First-principles data

formula, symmetry, system, method, ionized Ge defect formation energy at EF = E_CBM [eV]
magnesium indium tin arsenide MgInSnAs3, "Imm2, no. 44", Ge substitutional on In, "derived from HSE06, and from a hydrogen-like model (on r2SCAN+rVV10's band mass), and from the study of a defect (r2SCAN+rVV10, against HSE06's band edges)", 0.18